DFT results

At the r²SCAN+rVV10 level, triclinic NaBeCl<sub>3</sub> (P-1) shows a conduction-band effective mass of 0.47 m_0. According to r²SCAN+U shifted to the HSE06 gap, triclinic LaNiO<sub>2</sub>(O<sub>2</sub>) (P-1) has a refractive index at 589 nm in a direction 27° from the b axis of 2.04, a refractive index at 589 nm nearly normal to the ab plane of 2.48 and a refractive index for 589 nm light polarised at an angle of 52° to the a-axis of 2.59. At the r²SCAN level, rhombohedral Ca<sub>3</sub>MgPd<sub>8</sub> (R3m) shows a ratio of absorption cross-section to particle volume for a small sphere suspended in water at wavelengths of 400 to 700 nm of 23 μm²/μm³ and a ratio of absorption cross-section to particle volume for a small sphere suspended in water at wavelengths of 700 to 1350 nm of 4.8 μm²/μm³. According to r²SCAN, SrFeAl3 (Pm-3m) has a principal component of the electric field gradient at the strontium site of 0.00 ×10²¹ V/m², a principal component of the electric field gradient at the iron site of 0.00 ×10²¹ V/m², a principal component of the electric field gradient at the aluminum site of -5.82 ×10²¹ V/m², a (V<sub>xx</sub> − V<sub>yy</sub>)/V<sub>zz</sub> at the Al site of 0.00, a modulus of the aluminum nuclear quadrupole coupling e²Qq/h of 20.6 MHz and a highest zero-field quadrupole resonance frequency of the Al nuclei of 6.19 MHz. At the r²SCAN+rVV10 with HSE06 band edges level, Y<sub>3</sub>TaO<sub>7</sub>(010) (C222<sub>1</sub>) grown on Cu<sub>3</sub>TaS<sub>4</sub>(100) (P-43m) shows a valence band lineup (Y<sub>3</sub>TaO<sub>7</sub> measured from Cu<sub>3</sub>TaS<sub>4</sub>) of -2.38 eV and a conduction band lineup (Y<sub>3</sub>TaO<sub>7</sub> measured from Cu<sub>3</sub>TaS<sub>4</sub>) of -0.16 eV. According to PBEsol+DMFT, MoVS2Se2 (P3m1) (at 4 GPa) has a largest local d moment surviving at long times in the paramagnet of 0.498 μB, a largest instantaneous d-shell moment m<sub>inst</sub> of 1.838 μB and a quasiparticle mass enhancement 1/Z of 1.440. According to r²SCAN+rVV10, Ba(OH)2·H2O (Pmc21) has an electron mass parallel to the c-axis of 0.46 m_0, an effective mass of electrons along the crystallographic b axis of 0.53 m_0 and an electron effective mass along the a axis of 0.59 m_0. According to r²SCAN, monoclinic Pa<sub>2</sub>PN<sub>5</sub> (C2/c) has an energy above the ground-state hull of 0.0 meV atom⁻¹, a crystal binding energy relative to isolated atoms of 6.51 eV per atom, a theoretical density of 8.59 g cm⁻³ and a formation energy E<sub>f</sub> calculated with spin–orbit coupling (SOC) of -1.519 eV per atom. At the r²SCAN level, tetragonal LaAu<sub>2</sub>Zn<sub>2</sub> (I4/mmm) shows a lattice constant a of 4.181 angstrom, a unit-cell edge length c of 11.94 angstrom, a theoretical density of 10.56 g cm⁻³, a nearest-neighbor distance averaged over all atoms of 2.752 angstrom, a d<sub>min</sub>(La–first shell) of 3.272 angstrom and a maximum distance from La to its first-shell neighbors of 3.272 angstrom. According to HSE, the (100) surface of monoclinic MoO(HSO<sub>4</sub>)(SO<sub>4</sub>) (P2<sub>1</sub>/c) (terminated by O over O and S, from the bulk band edges) has a surface EA of 5.4 eV. According to r²SCAN+rVV10, tetragonal CaGeTe<sub>2</sub> (P4/mmm) has an energy above the ground-state hull of 82 meV atom⁻¹, a crystal binding energy relative to isolated atoms of 3.74 eV per atom, a theoretical density of 5.20 g cm⁻³ and a formation energy E<sub>f</sub> calculated with spin–orbit coupling (SOC) of -0.908 eV per atom. According to r²SCAN, Fe6Si2B (P-62m) has a ΔE<sub>f</sub> of -0.3 eV per atom. At the r²SCAN+rVV10 level, SiO<sub>2</sub>(0001) (quartz structure) covered by In(101) (remark: this method failed a lab check: a work of adhesion's change between two substrates) shows a work of interfacial separation per unit area of 0.240 J m-2, a work of adhesion (limited to the metal's work of cohesion) of 0.238 J m-2 and a Young's contact angle of 123 deg. Experimentally, In on SiO2 has a work of adhesion of 0.208 J/m² (429 K, liquid metal, in ultrahigh vacuum, sessile drop). At the r²SCAN level, tetragonal LaY(AsO<sub>4</sub>)<sub>2</sub> (I-4) shows a conduction-band effective mass of 0.63 m_0. At the r²SCAN shifted to the HSE06 gap level, tetragonal Li<sub>2</sub>MgTiO<sub>4</sub> (I-4m2) shows an E<sub>onset</sub> (direct absorption, α = 1/μm) of 4.32 eV, a calculated absorption edge offset above E<sub>g</sub> of 0.84 eV, an E<sub>onset</sub> (direct absorption, α = 10/μm) of 4.85 eV, a direct optical absorption coefficient α at λ = 589 nm of 0.00 per μm and an ideal solar conversion efficiency of a 0.5 micron thick PV cell without phonon-assisted absorption of 0.1 %. At the r²SCAN level, cubic Ba<sub>4</sub>SrNb<sub>3</sub>O<sub>12</sub> (Im-3m) shows an average QTAIM charge of Ba of 1.60 e, an average QTAIM charge of Sr of 1.54 e, an average QTAIM charge of Nb of 2.71 e and an average QTAIM charge of O of -1.34 e.